r2SCAN gives CoPt3 [C2/m] (+2.4% biaxial strain in the (001) plane) a longest Pt bond length in the first coordination shell of 2.850 Å and an out-of-plane strain normal to (001) of -2.334 %.
r2SCAN predicts that Pt2CoPdNi4Si4 [Amm2] (+0.5% biaxial strain in the (001) plane) has a longest Pt bond length in the first coordination shell of 2.989 Å and an out-of-plane strain normal to (001) of -0.419 %.